When BiHg3Se4Br (P6_3mc, No. 186) is calculated with DD-r2SCANH with spin-orbit coupling, the excess of the least direct gap over the band gap by DD-r2SCANH is 0.17 eV.
We ran DD-r2SCANH with spin-orbit coupling on SrAl2S4 (Cccm, No. 66) and found that its excess of the least direct gap over the band gap by DD-r2SCANH is 0.02 eV.
We ran DD-r2SCANH on CaV4O11 (C2/m, No. 12) and found that its excess of the least direct gap over the band gap by DD-r2SCANH is 0.00 eV.
We ran DD-r2SCANH with spin-orbit coupling on KAlTe2 (I4/mcm, No. 140) and found that its excess of the least direct gap over the band gap by DD-r2SCANH is 0.27 eV.
When Ca2CdP2 (Cmc2_1, No. 36) is calculated with DD-r2SCANH with spin-orbit coupling, the excess of the least direct gap over the band gap by DD-r2SCANH is 0.05 eV.
When stannite-type Ag2ZnGeS4 is calculated with DD-r2SCANH with spin-orbit coupling, the excess of the least direct gap over the band gap by DD-r2SCANH is 0.00 eV.
We ran DD-r2SCANH on gamma-Ca2SiO4 (Pnma, No. 62) and found that its excess of the least direct gap over the band gap by DD-r2SCANH is 0.13 eV.
When Tl2Hg3Te4 (C2/c) is calculated with DD-r2SCANH with spin-orbit coupling, the excess of the least direct gap over the band gap by DD-r2SCANH is 0.00 eV.
We ran DD-r2SCANH with spin-orbit coupling on V2WO8 (Cm) and found that its excess of the least direct gap over the band gap by DD-r2SCANH is 0.35 eV.
When Li4Mg2SiTe2 (P-3m1, No. 164) is calculated with DD-r2SCANH with spin-orbit coupling, the excess of the least direct gap over the band gap by DD-r2SCANH is 1.14 eV.
We ran DD-r2SCANH with spin-orbit coupling on MgZn2Se3 (Cc, No. 9) and found that its excess of the least direct gap over the band gap by DD-r2SCANH is 0.00 eV.
When rock-salt BaO is calculated with DD-r2SCANH with spin-orbit coupling, the excess of the least direct gap over the band gap by DD-r2SCANH is 0.00 eV.
We ran DD-r2SCANH with spin-orbit coupling on MgHfO3 (R-3) and found that its excess of the least direct gap over the band gap by DD-r2SCANH is 0.04 eV.
When CuGa2PN4 (Pmn2_1, No. 31) is calculated with DD-r2SCANH with spin-orbit coupling, the excess of the least direct gap over the band gap by DD-r2SCANH is 0.25 eV.
We ran DD-r2SCANH on ordered K0.5Li0.5C (Pnma, No. 62) and found that its excess of the least direct gap over the band gap by DD-r2SCANH is 0.20 eV.
When ThTiO4 (I4_1/a, No. 88) is calculated with DD-r2SCANH with spin-orbit coupling, the excess of the least direct gap over the band gap by DD-r2SCANH is 0.10 eV.